Simulation summary

Q: What does r2SCAN+rVV10 with HSE06 band edges give for hexagonal MoSe₂(0001) with a trigonal SrMg₂As₂(0001) overlayer?
A: The hole barrier from SrMg₂As₂ into MoSe₂ is 0.977 eV and the electron barrier from MoSe₂ into SrMg₂As₂ is 1.43 eV.

Task: estimate the r2SCAN+rVV10 result for C₁₂H₈CuN₈NiO₄ [C2/c, no. 15].
Answer: formation energy per atom -0.1 eV atom⁻¹

Q: What does HSE06 give for PrNdCl₃ [C2/m, no. 12] (remark: 4f levels left out)?
A: The computed E_gap is 1.0 eV.

Q: What does r2SCAN give for Zn₇In₆ [R3̄m, no. 166]?
A: The average QTAIM atomic volume of Zn is 16.5 Å^3 and the average QTAIM atomic volume of In is 25.5 Å^3.

Q: What does r2SCAN with spin–orbit coupling give for GeAs₂ (germanium diarsenide) [Pbam, no. 55]?
A: The valence-band spin-splitting energy is 0.00 meV, the valence-band spin-splitting strength αv is 0.00 eV Å, the magnitude of the conduction-band spin splitting is 0.00 meV and the CB spin-splitting coefficient α is 0.00 eV Å.

Task: estimate the r2SCAN+rVV10 result for SnSb [I4mm].
Answer: interband contribution to ε2 at 0.5 eV 0.04, interband contribution to ε2 at 0.75 eV 2.8, interband contribution to ε2 at 1 eV 20, interband contribution to ε2 at 1.25 eV 19, interband contribution to ε2 at 1.5 eV 25 and interband contribution to ε2 at 2 eV 25

Task: estimate the HSE06 result for BiScS₂ [P3m1, no. 156].
Answer: computed E_gap 0.0 eV

Task: estimate the r2SCAN result for stillwellite-type barium borophosphate.
Answer: highest Γ-point phonon frequency without LO–TO splitting 1196 cm^-1, frequency of the most intense Raman mode in the 120–400 cm⁻¹ range 260 cm^-1, scattering efficiency S of the strongest band at Raman shifts from 120 to 400 cm⁻¹ 10.4 10⁻⁹ per cm and steradian, area of the dominant Raman band in the 120–400 cm⁻¹ window normalised to the whole-spectrum area 8 % and Raman efficiency summed over all non-longitudinal modes between 120 and 400 cm⁻¹ 28.3 10⁻⁹ per cm and steradian

Q: What does r2SCAN+rVV10 give for amorphous Si94Zr6 oxynitride with 93% N (remark: a learned potential made the glass)?
A: The minimum thermal conductivity κ_min at room temperature from the Cahill model is 1.6 W/m-K, the Cahill minimum lattice thermal conductivity κ_min at high temperature is 2.3 W/m-K, the longitudinal acoustic velocity is 9.73 km/s and the transverse elastic wave velocity is 5.58 km/s.

Task: estimate the r2SCAN result for La2TiIr4Ge3 [P-4m2].
Answer: interband contribution to ε2 at 0.5 eV 53, interband contribution to ε2 at 0.75 eV 37, interband contribution to ε2 at 1 eV 24, interband contribution to ε2 at 1.25 eV 19, interband contribution to ε2 at 1.5 eV 15 and interband contribution to ε2 at 2 eV 17

Task: estimate the r2SCAN+rVV10 with HSE06 band edges result for Li on Cu's site in CuC2N3 [Cmcm] (remark: Its formation energy is below zero at every Fermi level, so either the crystal takes up this defect in bulk, or a competing phase that would limit it isn't listed).
Answer: zero-phonon line for electron capture in charge state +1 3.03 eV, relaxation energy E_rel (electron capture, initial charge +1) 0.45 eV, ⟨ħω⟩ (e⁻ capture, initial q = +1) 81 meV, classical activation energy for non-radiative electron capture by a centre of charge +1 3.75 eV, luminescence peak if a centre of charge +1 captures an electron radiatively 2.59 eV and PL FWHM (300 K, electron capture, initial charge +1) 0.47 eV

Q: What does r2SCAN+U+rVV10 give for Cr(NH₃)₃Br₃ [P1̄, no. 2]?
A: The 4p orbital population per Br atom (occupied states) is 5.5 and the normalized first moment of the occupied Br 4p projected density of states about the VBM is -1.31 eV.

Task: estimate the r2SCAN result for La₂Cu₄ZnAl₃ [P4̄m2, no. 115].
Answer: absorption cross section per unit volume of a small sphere in water from 400 to 700 nm 24 μm²/μm³ and absorption cross section per unit volume of a small sphere in water from 700 to 1350 nm 5.1 μm²/μm³

Task: estimate the r2SCAN+rVV10 result for C₁₂H₇N₃OS [Cc, no. 9].
Answer: shear modulus of elasticity 6.4 GPa, E 16.5 GPa, Poisson ratio 0.29, density ρ 1.52 g cm⁻³, bulk modulus 12.6 GPa and Ranganathan–Ostoja-Starzewski anisotropy index 1.5

Q: What does r2SCAN give for Pd₃Cd on amorphous HfO₂ (remark: a learned potential made the glass; this method failed a lab check: effective work function on HfO₂)?
A: The Φm,eff is 4.629 eV.

Q: What does HSE06 with spin–orbit coupling give for electrons in pyrochlore yttrium hafnate [Fd3̄m, no. 227]?
A: The Seebeck coefficient (1e+18 cm⁻³ doping, 900 K) is -583 μV/K, the Seebeck coefficient (1e+19 cm⁻³ doping, 900 K) is -386 μV/K, the Seebeck coefficient (1e+20 cm⁻³ doping, 900 K) is -198 μV/K and the Seebeck coefficient (1e+21 cm⁻³ doping, 900 K) is -60 μV/K.

Task: estimate the r2SCAN with HSE06 band edges result for a lithium-on-strontium substitution in SrSeO₄ (strontium selenate) [P2₁/c, no. 14] (in equilibrium with the competing phases the host would decompose into).
Answer: energy of formation for net charge +1 with the electron chemical potential at the VBM 1.95 eV, energy of formation for net charge 0 with the electron chemical potential at the VBM 2.55 eV and energy of formation for net charge -1 with the electron chemical potential at the VBM 4.27 eV

Q: What does PBEsol give for Tl4SiC4 [P63mc]?
A: The elastic modulus C33 is 119.0 GPa, the elastic modulus C44 is 20.00 GPa, the Voigt-Reuss-Hill Poisson ratio ν_VRH is 0.355, the isotropic aggregate VP is 3.546 km/s, the transverse acoustic velocity vT in polycrystalline form is 1.683 km/s and the elastic Debye temperature θD is 219.2 K.

Q: What does r2SCAN give for Sc₅CoNi₄ [P4/mmm, no. 123]?
A: The formation energy per atom is -0.4 eV atom⁻¹.

Task: estimate the r2SCAN result for Cu₃Co₃Se₈ [R3̄m, no. 166].
Answer: volume 18 Å^3/atom

Q: What does r2SCAN give for Rb(NH₃)₂F [C2/c, no. 15]?
A: The minimum nitrogen–hydrogen bond distance d_min is 1.02 Å, the minimum hydrogen–fluorine bond distance d_min is 1.85 Å and the minimum rubidium–fluorine bond distance d_min is 3.07 Å.

Q: What does r2SCAN give for KCuPaS₄ [P2₁/m, no. 11]?
A: The formation energy per atom is -1.4 eV atom⁻¹.

Q: What does r2SCAN give for a film of Ni₃Sn₄ on Ga₂AsSb(001)?
A: The interfacial energy γ is 0.71 J/m2.

Task: estimate the PBEsol result for NiPt₆In [P4/mmm, no. 123] (+2% biaxial strain parallel to (100)).
Answer: N(E) within ~0.2 eV of EF 1.283 states/eV per atom, strain energy per atom 8.220 meV/atom and mean in-plane stress (negative in compression) 4.072 GPa